Task: estimate the r2SCAN result for Na2Si3P3 in C2/m, no. 12.
Answer: mh* along a 0.29 mₑ and effective mass of holes in the b direction 1.4 mₑ

Q: What does rVV10 give for MoTaSe4 in P-6m2?
A: The B0 is 49 GPa.

Task: estimate the r2SCAN+rVV10 result for Sm2(C4O4)3·4H2O in P2_1/c, no. 14.
Answer: me* at 6° from c 1.1 mₑ, conduction-band effective mass 6° off the bc-plane normal 4.4 mₑ and conduction-band effective mass along b 22 mₑ

Q: What does HSE06 give for BiNb2O6F in Imma, no. 74?
A: The HSE06 Fermi surface complexity factor for electrons is 0.9, the HSE06 electron effective mass along the lightest direction is 0.66 mₑ, the largest principal electron effective mass (HSE06) is 1.27 mₑ, the smallest HSE06 direct gap between the first and second conduction bands near the band edge is 0.28 eV, the assured n-type complexity factor calculated with the HSE06 hybrid functional is 0.9 and the assured HSE06 electron DOS effective mass is 0.80 mₑ.